Crystal & Space group & Case & Method & Result \\
\hline
tetragonal Ir$_{4}$MgSr$_{2}$Sb$_{3}$ & P$\bar{4}$m2 & - & r2SCAN meta-GGA & nearest neighbours (Ir–Sb) 2.60 Å; nearest neighbours (Mg–Ir) 2.65 Å; nearest neighbours (Sr–Ir) 3.35 Å \\
tetragonal Cu$_{2}$Mg$_{4}$Ca & P4$_{2}$/mnm & - & r2SCAN meta-GGA & quadrupole coupling size (Cu) 7.39 MHz; highest NQR line (Cu) 3.73 MHz \\
orthorhombic Cu$_{2}$SrO$_{3}$ & Cmmm & under +3.6% shear between [001] and [010] & r2SCAN meta-GGA & density of states within about 0.2 eV of the Fermi level 0.309 states/eV per atom; energy relative to the unstrained cell 1.079 meV/atom; shear stress 0.688 GPa \\
monoclinic Ti$_{2}$PtPd & Pm & - & DFT (PBEsol) & density 10.93 g/cm³; mean distance to the nearest neighbour 2.687 Å; lattice constant a 2.750 Å; lattice constant b 4.545 Å; lattice constant c 4.838 Å; β of the conventional cell 93.06 ° \\
ZrNiPt6 & C2/m & - & r2SCAN meta-GGA & field gradient Vzz (Zr) 1.45 ×10²¹ V/m²; field gradient's asymmetry (Zr) 0.07; quadrupole coupling size (Zr) 6.17 MHz; highest NQR line (Zr) 1.85 MHz; field gradient Vzz (Ni) 6.55 ×10²¹ V/m²; field gradient's asymmetry (Ni) 0.13 \\
monoclinic In$_{3}$WMo$_{2}$O$_{12}$ & C2/m & - & mTASK & net moment 0.06 μB/atom \\
orthorhombic CdMgS$_{2}$ & Pna2$_{1}$ & phosphorus replacing sulfur & the study of a defect (r2SCAN+rVV10, along one configuration coordinate) & room-temperature width of the acceptor's emission band 0.38 eV; defect's Huang-Rhys factor 14.6 \\
trigonal VBiRbI$_{6}$ & P312 & - & r2SCAN+U+rVV10 & energy above hull 48 meV/atom; density 4.64 g/cm³; formation energy with spin-orbit coupling -0.786 eV/atom \\